Computed values

crystal & symmetry & functional & result \\
\hline
rhombohedral BaSr$_{7}$MnFe$_{7}$O$_{24}$ & R3m & r²SCAN+U & unit cell volume (hexagonal axes) 1381 Å³; number of formula units Z 3; volume per atom 11.51 Å³ \\
NaSrGaO3 & Pna21 & DFT (r2SCAN) & unit cell volume 360.5 Å³; number of formula units Z 4 \\
CSe2 & Pnma & DFT (LDA) & unit cell volume 300.4 Å³; number of atoms in the cell 12 \\
vacancy-ordered double perovskite Cs$_{2}$PtI$_{6}$ & - & optB88-vdW & unit cell volume 1519 Å³; number of formula units Z 4; volume per atom 42.20 Å³ \\
tetragonal WMo$_{2}$O$_{6}$ & P4$_{2}$/mnm & DFT (r2SCAN) & unit cell volume (18 atoms) 200.0 Å³ \\
MnCo5 & P-62m & MEAM (force field) & unit cell volume (Z = 1) 66.71 Å³ \\
orthorhombic Sc$_{2}$B$_{3}$C & Imm2 & DFT (r2SCAN) & unit cell volume 113.3 Å³; number of atoms in the cell 12; volume per atom 9.440 Å³ \\
rhombohedral Pb$_{4}$CdSTe$_{4}$ & R$\bar{3}$m & hybrid DFT (HSE06) & unit cell volume (hexagonal axes) 944.3 Å³; number of atoms in the cell 30 \\
monoclinic AlB$_{3}$PNAs$_{2}$ & Cm & DFT (LDA) & unit cell volume 197.1 Å³; number of formula units Z 2 \\
trigonal Ag$_{2}$B & P$\bar{3}$m1 & PET-OMat-S (machine-learned potential) & unit cell volume 85.38 Å³; number of atoms in the cell 6 \\
tetragonal Ba$_{2}$H$_{2}$BrI & P4mm & r²SCAN+D3(BJ) & unit cell volume (Z = 1) 162.4 Å³ \\
trigonal Re$_{2}$WO$_{9}$ & P$\bar{3}$m1 & DFT (PBEsol) & unit cell volume 158.7 Å³; number of formula units Z 1; volume per atom 13.22 Å³ \\
orthorhombic DyCoSi & Pnma & DFT (r2SCAN) & unit cell volume 198.8 Å³; number of atoms in the cell 12; volume per atom 16.57 Å³ \\
tetragonal Ir$_{3}$Si & I4/mcm & DFT (r2SCAN) & unit cell volume (Z = 4) 219.4 Å³; volume per atom 13.71 Å³ \\
tetragonal HfZr$_{2}$Nb$_{2}$N$_{5}$ & I4mm & MS2 & unit cell volume (Z = 2) 226.3 Å³ \\
PbFCl-type DyOCl & - & PET-OMat-S (machine-learned potential) & unit cell volume 102.4 Å³; number of formula units Z 2 \\